Calculated properties

LiTaRuSn (F-43m); PBEsol; volume of the conventional unit cell (Z = 4) 245.5 Å³
Tl₂PtF₆ (Fm3̄m); PBEsol; volume of the conventional unit cell 619.1 Å³; number of atoms in the cell 36
KClF₂ (P6₃/mmc); r2SCAN; volume of the conventional unit cell (Z = 2) 181.4 Å³
LuCu₂O₄ (C2/c); r2SCAN+U; volume of the conventional unit cell 294.8 Å³; number of atoms in the cell 28